First-principles data

We ran hybrid DFT (HSE06) on Rb₂InGaAs₂O (Cm) (remark: doubtful: it includes the strain energy of another functional's geometry) and found that its mixing energy relative to Rb₂In₂As₂O and Rb₂Ga₂As₂O in the C2/m structure is 8.530 meV atom⁻¹.